[PET-OMAD-S (machine-learned potential)] Cs3InBr4 (cesium indium bromide) (I4/mmm): cell volume = 693.2 Å³, number of formula units Z = 2, volume per atom = 43.33 Å³
[DFT (r2SCAN)] Ce5Si3 (cerium silicide) (I4/mcm): unit cell volume (Z = 4) = 799.7 Å³, volume per atom = 24.99 Å³
[r2SCAN+rVV10] NbNi5Te2 (niobium nickel telluride) (I4/mmm): unit cell volume = 261.4 Å³, number of formula units Z = 2
[DFT (PBE)] potassium phosphide (P63/mmc): unit cell volume = 288.9 Å³, number of atoms in the cell = 8, volume per atom = 36.11 Å³